First-principles data

We ran DFT (r2SCAN) on tetragonal BaO2 (I4/mmm) and found that its strongest Raman line is 908 cm-1, its strongest Raman line percent of area is 97, its strongest Raman line efficiency is 150 ×10⁻⁹ per cm per sr, its total Raman efficiency is 150 ×10⁻⁹ per cm per sr and its mean electronic permittivity is 3.36.
We ran r²SCAN+rVV10 and r²SCAN on zinc-blende CdTe (F4̄3m) and found that its strongest Raman line is 140 cm-1, its strongest Raman line percent of area is 100, its strongest Raman line efficiency is 200 ×10⁻⁹ per cm per sr, its total Raman efficiency is 200 ×10⁻⁹ per cm per sr and its mean electronic permittivity is 7.49. Experimentally, CdTe (F-43m) has an electronic permittivity of 7.1 (zincblende, 300 K).
We ran DFT (r2SCAN) on Ca4MgAl2Si3O14 (P1) and found that its strongest Raman line is 638 cm-1, its strongest Raman line percent of area is 11, its strongest Raman line efficiency is 9.6 ×10⁻⁹ per cm per sr, its total Raman efficiency is 89 ×10⁻⁹ per cm per sr and its mean electronic permittivity is 2.79.
When In₃O₈P₂ (I4̄3d) is calculated with DFT (r2SCAN), the strongest Raman line is 186 cm-1, the strongest Raman line percent of area is 25, the strongest Raman line efficiency is 200 ×10⁻⁹ per cm per sr, the total Raman efficiency is 810 ×10⁻⁹ per cm per sr and the mean electronic permittivity is 3.73.